Calculated properties

Within r2SCAN+rVV10 shifted to the HSE06 gap, Sr3As14 [P21/c] is found to have a calculated E_onset − Eg of 0.19 eV, an energy at which direct absorption first reaches 10 per micrometre of 2.04 eV, a direct contribution to the absorption coefficient at 589 nm of 14 per μm and an ideal solar cell efficiency η (thickness L = 0.5 μm, direct absorption) of 23.6 %. SnHg2KBr8 [P-1, No. 2] was studied in r2SCAN+rVV10 shifted to the HSE06 gap, where its calculated E_onset − Eg equals 0.04 eV, its energy at which direct absorption first reaches 10 per micrometre equals 0.86 eV, its direct contribution to the absorption coefficient at 589 nm equals 2.3 per μm and its ideal solar cell efficiency η (thickness L = 0.5 μm, direct absorption) equals 12.6 %. URb2I4Br2 [C2/m, No. 12] was studied in r2SCAN+U shifted to the HSE06 gap, where its calculated E_onset − Eg equals 0.13 eV, its energy at which direct absorption first reaches 10 per micrometre equals 4.17 eV, its direct contribution to the absorption coefficient at 589 nm equals 0.00 per μm and its ideal solar cell efficiency η (thickness L = 0.5 μm, direct absorption) equals 7.0 %. NbAuS3 [P2_1/m, No. 11] was studied in r2SCAN+rVV10 shifted to the HSE06 gap, where its calculated E_onset − Eg equals 0.18 eV, its direct contribution to the absorption coefficient at 589 nm equals 27 per μm and its ideal solar cell efficiency η (thickness L = 0.5 μm, direct absorption) equals 14.8 %. Within r2SCAN+rVV10 shifted to the HSE06 gap, PaRb3Te4 [Cmmm, No. 65] is found to have a calculated E_onset − Eg of 0.40 eV, an energy at which direct absorption first reaches 10 per micrometre of 2.48 eV, a direct contribution to the absorption coefficient at 589 nm of 4.7 per μm and an ideal solar cell efficiency η (thickness L = 0.5 μm, direct absorption) of 18.2 %. Within r2SCAN shifted to the HSE06 gap, Ag2PdCr2S6 [C2/m] is found to have a calculated E_onset − Eg of 0.18 eV, an energy at which direct absorption first reaches 10 per micrometre of 1.92 eV, a direct contribution to the absorption coefficient at 589 nm of 19 per μm and an ideal solar cell efficiency η (thickness L = 0.5 μm, direct absorption) of 24.9 %. SnHgS [P3m1, No. 156] was studied in r2SCAN+rVV10 shifted to the HSE06 gap, where its calculated E_onset − Eg equals 0.89 eV, its energy at which direct absorption first reaches 10 per micrometre equals 1.78 eV, its direct contribution to the absorption coefficient at 589 nm equals 22 per μm and its ideal solar cell efficiency η (thickness L = 0.5 μm, direct absorption) equals 9.3 %. Within r2SCAN+U shifted to the HSE06 gap, Mn8Sr16O29 [P1, No. 1] is found to have a calculated E_onset − Eg of 0.04 eV, an energy at which direct absorption first reaches 10 per micrometre of 3.49 eV, a direct contribution to the absorption coefficient at 589 nm of 0.00 per μm and an ideal solar cell efficiency η (thickness L = 0.5 μm, direct absorption) of 7.5 %. C7H6CuIN4 [P-1, No. 2] was studied in r2SCAN+rVV10 shifted to the HSE06 gap, where its calculated E_onset − Eg equals 0.05 eV, its energy at which direct absorption first reaches 10 per micrometre equals 3.04 eV, its direct contribution to the absorption coefficient at 589 nm equals 0.00 per μm and its ideal solar cell efficiency η (thickness L = 0.5 μm, direct absorption) equals 11.6 %. NbTl3Se2S2 [Fmm2, No. 42] was studied in r2SCAN+rVV10 shifted to the HSE06 gap, where its calculated E_onset − Eg equals 0.23 eV, its energy at which direct absorption first reaches 10 per micrometre equals 2.91 eV, its direct contribution to the absorption coefficient at 589 nm equals 0.00 per μm and its ideal solar cell efficiency η (thickness L = 0.5 μm, direct absorption) equals 11.8 %. Within r2SCAN+U shifted to the HSE06 gap, V2O3F3 [P1, No. 1] is found to have a calculated E_onset − Eg of 0.04 eV, an energy at which direct absorption first reaches 10 per micrometre of 3.08 eV, a direct contribution to the absorption coefficient at 589 nm of 0.00 per μm and an ideal solar cell efficiency η (thickness L = 0.5 μm, direct absorption) of 8.5 %. Within r2SCAN+rVV10 shifted to the HSE06 gap, Np2ScK3Te6 [C2/m, No. 12] is found to have a calculated E_onset − Eg of 0.23 eV, an energy at which direct absorption first reaches 10 per micrometre of 2.04 eV and an ideal solar cell efficiency η (thickness L = 0.5 μm, direct absorption) of 22.4 %. C18H10BF2N3 [P-1] was studied in r2SCAN+rVV10 shifted to the HSE06 gap, where its calculated E_onset − Eg equals 0.00 eV, its energy at which direct absorption first reaches 10 per micrometre equals 2.08 eV and its ideal solar cell efficiency η (thickness L = 0.5 μm, direct absorption) equals 20.9 %. Within r2SCAN shifted to the HSE06 gap, Ba2MgB2S6 [R-3m] is found to have a calculated E_onset − Eg of 1.76 eV, an energy at which direct absorption first reaches 10 per micrometre of 3.91 eV, a direct contribution to the absorption coefficient at 589 nm of 0.00 per μm and an ideal solar cell efficiency η (thickness L = 0.5 μm, direct absorption) of 2.8 %. YSrSe2F [P4/nmm, No. 129] was studied in r2SCAN shifted to the HSE06 gap, where its calculated E_onset − Eg equals 0.11 eV, its energy at which direct absorption first reaches 10 per micrometre equals 3.39 eV, its direct contribution to the absorption coefficient at 589 nm equals 0.57 per μm and its ideal solar cell efficiency η (thickness L = 0.5 μm, direct absorption) equals 10.4 %. Within r2SCAN shifted to the HSE06 gap with spin–orbit coupling, At2Cl [C2] is found to have a calculated E_onset − Eg of 0.31 eV, an energy at which direct absorption first reaches 10 per micrometre of 1.80 eV, a direct contribution to the absorption coefficient at 589 nm of 25 per μm and an ideal solar cell efficiency η (thickness L = 0.5 μm, direct absorption) of 23.3 %. Within r2SCAN+rVV10 shifted to the HSE06 gap, TiCr2Rb2Se6 [C2/m, No. 12] is found to have a calculated E_onset − Eg of 0.18 eV, an energy at which direct absorption first reaches 10 per micrometre of 1.56 eV, a direct contribution to the absorption coefficient at 589 nm of 11 per μm and an ideal solar cell efficiency η (thickness L = 0.5 μm, direct absorption) of 27.9 %. W3MoSe4S4 [P-6m2] was studied in r2SCAN shifted to the HSE06 gap with spin–orbit coupling, where its calculated E_onset − Eg equals 1.04 eV, its energy at which direct absorption first reaches 10 per micrometre equals 2.10 eV, its direct contribution to the absorption coefficient at 589 nm equals 10 per μm and its ideal solar cell efficiency η (thickness L = 0.5 μm, direct absorption) equals 8.5 %. Within r2SCAN+rVV10 shifted to the HSE06 gap, BiTlSeS [R3m, No. 160] is found to have a calculated E_onset − Eg of 0.42 eV, an energy at which direct absorption first reaches 10 per micrometre of 1.89 eV, a direct contribution to the absorption coefficient at 589 nm of 16 per μm and an ideal solar cell efficiency η (thickness L = 0.5 μm, direct absorption) of 17.2 %. Fe2PbCsBr8 [Cm, No. 8] was studied in r2SCAN+U+rVV10 shifted to the HSE06 gap, where its calculated E_onset − Eg equals 0.06 eV, its energy at which direct absorption first reaches 10 per micrometre equals 3.18 eV, its direct contribution to the absorption coefficient at 589 nm equals 0.39 per μm and its ideal solar cell efficiency η (thickness L = 0.5 μm, direct absorption) equals 15.3 %. Within r2SCAN shifted to the HSE06 gap with spin–orbit coupling, Bi2SF4 [P4_2/mnm, No. 136] is found to have a calculated E_onset − Eg of 0.15 eV, an energy at which direct absorption first reaches 10 per micrometre of 2.28 eV, a direct contribution to the absorption coefficient at 589 nm of 4.0 per μm and an ideal solar cell efficiency η (thickness L = 0.5 μm, direct absorption) of 26.3 %. Within r2SCAN+rVV10 shifted to the HSE06 gap, MnYBaTe4 [P2_1/m, No. 11] is found to have a calculated E_onset − Eg of 0.00 eV, an energy at which direct absorption first reaches 10 per micrometre of 0.64 eV and an ideal solar cell efficiency η (thickness L = 0.5 μm, direct absorption) of 18.3 %. SrSb2Se4 [Cmcm, No. 63] was studied in r2SCAN+rVV10 shifted to the HSE06 gap, where its calculated E_onset − Eg equals 0.28 eV, its energy at which direct absorption first reaches 10 per micrometre equals 1.38 eV, its direct contribution to the absorption coefficient at 589 nm equals 34 per μm and its ideal solar cell efficiency η (thickness L = 0.5 μm, direct absorption) equals 11.4 %. Within r2SCAN shifted to the HSE06 gap, InBiO4 [P2/c, No. 13] is found to have a calculated E_onset − Eg of 0.07 eV, an energy at which direct absorption first reaches 10 per micrometre of 2.68 eV, a direct contribution to the absorption coefficient at 589 nm of 6.4 per μm and an ideal solar cell efficiency η (thickness L = 0.5 μm, direct absorption) of 29.6 %. Within r2SCAN+rVV10 shifted to the HSE06 gap, AlAgSiTe4 [I-4, No. 82] is found to have a calculated E_onset − Eg of 0.71 eV, an energy at which direct absorption first reaches 10 per micrometre of 2.66 eV, a direct contribution to the absorption coefficient at 589 nm of 0.00 per μm and an ideal solar cell efficiency η (thickness L = 0.5 μm, direct absorption) of 8.7 %. Within r2SCAN+rVV10 shifted to the HSE06 gap, Bi2CdMgLi2 [P-4m2, No. 115] is found to have a calculated E_onset − Eg of 0.15 eV, an energy at which direct absorption first reaches 10 per micrometre of 1.70 eV, a direct contribution to the absorption coefficient at 589 nm of 36 per μm and an ideal solar cell efficiency η (thickness L = 0.5 μm, direct absorption) of 6.9 %. LaAcFeN3 [P21/m] was studied in r2SCAN shifted to the HSE06 gap, where its calculated E_onset − Eg equals 0.37 eV, its energy at which direct absorption first reaches 10 per micrometre equals 2.01 eV, its direct contribution to the absorption coefficient at 589 nm equals 15 per μm and its ideal solar cell efficiency η (thickness L = 0.5 μm, direct absorption) equals 22.2 %. Within r2SCAN shifted to the HSE06 gap, RhAsP [P21] is found to have a calculated E_onset − Eg of 0.23 eV, an energy at which direct absorption first reaches 10 per micrometre of 1.38 eV, a direct contribution to the absorption coefficient at 589 nm of 32 per μm and an ideal solar cell efficiency η (thickness L = 0.5 μm, direct absorption) of 23.2 %. hexagonal antiperovskite BiBa3N was studied in r2SCAN shifted to the HSE06 gap with spin–orbit coupling, where its calculated E_onset − Eg equals 0.07 eV, its energy at which direct absorption first reaches 10 per micrometre equals 1.72 eV, its direct contribution to the absorption coefficient at 589 nm equals 19 per μm and its ideal solar cell efficiency η (thickness L = 0.5 μm, direct absorption) equals 30.5 %. PaTl3F7 [Cm, No. 8] was studied in r2SCAN shifted to the HSE06 gap, where its calculated E_onset − Eg equals 0.06 eV, its energy at which direct absorption first reaches 10 per micrometre equals 6.10 eV, its direct contribution to the absorption coefficient at 589 nm equals 1.3 per μm and its ideal solar cell efficiency η (thickness L = 0.5 μm, direct absorption) equals 17.5 %. Within r2SCAN+rVV10 shifted to the HSE06 gap, MgHgSe2 [P21/m] is found to have a calculated E_onset − Eg of 0.07 eV, an energy at which direct absorption first reaches 10 per micrometre of 2.32 eV, a direct contribution to the absorption coefficient at 589 nm of 7.2 per μm and an ideal solar cell efficiency η (thickness L = 0.5 μm, direct absorption) of 30.1 %. Within r2SCAN+rVV10 shifted to the HSE06 gap, CdTe [Pbca, No. 61] is found to have a calculated E_onset − Eg of 0.14 eV, an energy at which direct absorption first reaches 10 per micrometre of 2.77 eV, a direct contribution to the absorption coefficient at 589 nm of 4.0 per μm and an ideal solar cell efficiency η (thickness L = 0.5 μm, direct absorption) of 25.6 %.